DFT results

zinc-blende ZnS, +1% uniaxial strain along [111]
functional: PBEsol
strain energy per atom: 0.632 meV/atom
uniaxial normal stress (compression negative): 1.212 GPa

wurtzite GeC, +2% biaxial strain in the (0001) plane, other dimensions held
functional: GFN1-xTB (tight binding)
strain energy per atom: 12.04 meV/atom
⟨σ_∥⟩ (tension positive): 7.428 GPa

InGaN2 (space group P-4m2), -2.4% uniaxial strain along [001]
functional: PW91
strain energy per atom: 2.894 meV/atom
uniaxial normal stress (compression negative): -2.649 GPa

WSeTe (space group P6₃mc), -2.25% biaxial strain in the (0001) plane
functional: LDA
strain energy per atom: 15.09 meV/atom
⟨σ_∥⟩ (tension positive): -5.141 GPa